formula	symmetry	theory	bulk modulus B<sub>0</sub> [GPa]
YTaGe	P4/nmm, no. 129	r2SCAN	112
Y<sub>2</sub>In<sub>3</sub>	Fdd2, no. 43	r2SCAN	64